First-principles data

crystal; symmetry; method; conventional cell volume (8 atoms) [Å³]
Sb2Al2P3As; P3m1; PET-OMat-S (machine-learned potential); 215.1